Simulation summary

With r²SCAN+rVV10, we obtain for K$_{4}$HBrCl$_{2}$ (space group P2/m) an avg. Bader vol. (K) of 22.6 Å3, an avg. Bader vol. (H) of 27.7 Å3, an avg. Bader vol. (Br) of 44.8 Å3 and an avg. Bader vol. (Cl) of 39.6 Å3.

Calculations on RbScO$_{2}$ (space group P6$_{3}$/mmc) (for T = 300 K) with r2SCAN meta-GGA yield a 100 × F$_{cubic}$/F$_{harmonic}$ at classical thermal displacements of 15, a four-phonon share of heat-carrying phonon scattering in per cent of 9 and a wave-like tunneling share of κ$_{L}$ in percent of 2.

Calculations on Li2CoMn(PO4)2 (space group P21/m) with HSE06 hybrid DFT yield a calculated smallest direct band-gap energy E$_{g}$,dir of 4.45 eV.

Calculations on Si on B's site next to a vacancy of N in BN (space group F-43m) with r2SCAN meta-GGA yield a (+2/+1) thermodynamic transition level above the valence band edge of 1.97 eV, a (+1/0) thermodynamic transition level above the valence band edge of 2.24 eV, an acceptor ionization energy (0/−1) of 3.41 eV and a (−1/−2) thermodynamic transition level above the valence band edge of 4.01 eV.

With r2SCAN meta-GGA, we obtain for AgVO3 (space group R-3) (at 300 K) a 50% quantile of the κ$_{L}$-weighted phonon frequency distribution of 51 cm^-1 and a 90% quantile of the κ$_{L}$-weighted phonon frequency distribution of 285 cm^-1.

With r2SCAN meta-GGA, we obtain for Sc2NiRh (space group Fm-3m) a scandium 3d occupation number per atom of 1.9, a band center ε_3d − E$_{F}$ of occupied Sc states of -2.47 eV, a nickel 3d occupation number per atom of 8.9, a band center ε_3d − E$_{F}$ of occupied Ni states of -2.01 eV, a rhodium 4d occupation number per atom of 8.4 and a band center ε_4d − E$_{F}$ of occupied Rh states of -3.01 eV.

With r2SCAN meta-GGA, we obtain for Ta4Ru5Zn (space group P4/mmm) a shortest Ta–Ru distance of 2.63 Å and a shortest Ru–Zn distance of 2.69 Å.

With r2SCAN meta-GGA, we obtain for Ni2PtSi (space group P4/mmm) an unscreened free-electron (Drude) plasma energy of 2.52 eV, a minimum unscreened plasma energy over polarizations of 2.43 eV, a lowest plasmon energy ħω_pl of 18.79 eV, a negative of the ratio of the real to the imaginary part of the permittivity at 633 nm of 0.21, a percentage of solar radiation absorbed by an opaque slab of 38 % and a light transmittance τ$_{v}$ of a 10 nm layer of 14 %.

With r2SCAN meta-GGA, we obtain for NiTi$_{3}$S$_{6}$ (space group P$\bar{3}$1c) a mean net atomic charge of Ni from Bader analysis of 0.72 e, a mean net atomic charge of Ti from Bader analysis of 1.77 e and a mean net atomic charge of S from Bader analysis of -1.01 e.

Calculations on As on Si's site next to F on O's site in alpha-quartz SiO2 (space group P3221) with r2SCAN meta-GGA yield a metastable (+2/+1) thermodynamic transition level above the valence band edge of 0.81 eV, a metastable (+1/0) thermodynamic transition level above the valence band edge of 0.97 eV, a metastable acceptor ionization energy (0/−1) of 6.54 eV and a metastable (−1/−2) thermodynamic transition level above the valence band edge of 5.60 eV.

With r2SCAN meta-GGA, we obtain for Mg2Rh3In3 (space group Immm) a ρ × λ (worst axis) of 31.7 ×10⁻¹⁶ Ω m².

With r2SCAN meta-GGA, we obtain for Y6Cu5Ga (space group Cmmm) a formation energy per atom of -0.30 eV per atom.

Calculations on Sc$_{6}$C$_{2}$Sb$_{3}$ (space group I4/mmm) with r2SCAN meta-GGA yield a volume-normalised absorption cross-section of a small spherical particle in water over 400–700 nm of 10 μm²/μm³ and a volume-normalised absorption cross-section of a small spherical particle in water over 700–1350 nm of 5.4 μm²/μm³.

With HSEsol, we obtain for Y$_{3}$CNS (space group P3m1) a V/N of 17.1 Å³/atom.

Calculations on Rb$_{4}$U$_{5}$O$_{16}$Cl$_{2}$ (space group P2$_{1}$/c) with r2SCAN meta-GGA yield a mean net atomic charge of Rb from Bader analysis of 0.89 e, a mean net atomic charge of U from Bader analysis of 3.01 e, a mean net atomic charge of O from Bader analysis of -1.07 e and a mean net atomic charge of Cl from Bader analysis of -0.72 e.

Calculations on Pt$_{4}$Zn$_{6}$LiAu (space group I4/mmm) with r2SCAN meta-GGA yield a V/N of 14.3 Å³/atom.